First-principles data

Cu1 K1 Mn1 Te3 (space group P2$_1$/m, #11) / DFT-HSE06 / calculated band gap: 0.00 eV
Cu4 Hf3 (space group I4/mmm, #139) / DFT-r2SCAN / absorption of a small sphere in water (400 to 700 nm): 11 μm²/μm³ / absorption of a small sphere in water (700 to 1350 nm): 5.1 μm²/μm³
W2MoS6 (space group P3m1) / DFT-HSE06 / calculated band gap: 1.38 eV
ordered Ga$_{0.75}$Al$_{0.25}$P$_{0.25}$Sb$_{0.75}$ (space group Amm2, #38) / DFT-PBEsol / formation energy: -0.13 eV/atom
Ac1 La1 S1 Se3 Tl2 (space group Pm, #6) / DFT-HSE06 / volume: 33.0 Å³/atom
GaSe on GeSe / r2SCAN+rVV10 with HSE06 band edges (remark: this method failed a lab check: barrier for holes) / hole barrier from the lower sheet into the upper: 1.368 eV
wurtzstannite ZnCu2GeS4, copper vacancy (VCu) / r2SCAN with HSE06 band edges / transition level above valence band (0/-1): 0.09 eV / transition level below conduction band (0/-1): 1.68 eV
Cu4 Ge1 Te5 (space group R-3m, #166), in the unit cell of Sn$_4$GeTe$_5$ / DFT-r2SCAN (remark: doubtful) / density of states within about 0.2 eV of the Fermi level: 0.724 states/eV per atom
ordered MgSn$_{0.5}$Si$_{0.5}$As$_2$ (space group I-4, #82) / HSE06 + spin-orbit coupling / undoped conductivity over relaxation time (a, 900 K): 5.4e-05 ×10¹⁸ per Ω m s / undoped conductivity over relaxation time (c, 900 K): 4.7e-05 ×10¹⁸ per Ω m s
monoclinic LaTaO$_4$ / DFT-HSE06 / calculated least direct gap: 5.24 eV / calculated band gap with spin-orbit coupling: 5.08 eV / density: 7.79 g/cm³ / energy above competing phases: -54 meV/atom
Ca1 F6 Sr2 (space group Immm, #71) / DFT-r2SCAN / bulk modulus: 79 GPa
Ca4CoO6 (space group R-3c) / r2SCAN+U (remark: without LO-TO splitting) / highest zone-center phonon frequency: 585 cm-1